Simulation summary

| compound | space group | theory | result | experiment |
|---|---|---|---|---|
| magnesium aluminium oxide spinel | Fd-3m, #227 | r2SCAN | mass density 3.58 g/cm³; formation energy with respect to competing phases -41 meV atom⁻¹; energy of cohesion 6.15 eV atom⁻¹ | density = 3.58 g/cm³ (spinel, transparent ceramic), cohesive energy = 6.101 eV per atom |
| K2Ni3As4 | Fmmm, #69 | PBE | mass density 4.40 g/cm³; formation energy with respect to competing phases 76 meV atom⁻¹; energy of cohesion 3.41 eV atom⁻¹; density of states at the Fermi energy 0.273 per eV per atom | - |
| NaPdSn | Pnma, #62 | r2SCAN | mass density 6.31 g/cm³; formation energy with respect to competing phases 17 meV atom⁻¹; energy of cohesion 3.23 eV atom⁻¹; density of states at the Fermi energy 0.43 per eV per atom | - |
| defect chalcopyrite cadmium gallium telluride | I-4, #82 | PBEsol | mass density 5.763 g/cm³; mean nearest-neighbour (NN) spacing 2.659 angstrom; length of lattice vector a 6.103 angstrom; c-axis length 11.79 angstrom; ⟨d⟩ from the Ga site to its 4 NNs 2.638 angstrom | density = 5.77 g/cm³ (defect chalcopyrite), a = 6.093, c = 11.81 Å (thiogallate) |